Calculated properties

Q: What does r²SCAN give for Si: silicon with 1 N and 2 S added, and 4 Si removed, in charge state +1, structure 34ea7d?
A: The energy change from the start is -0.92 eV.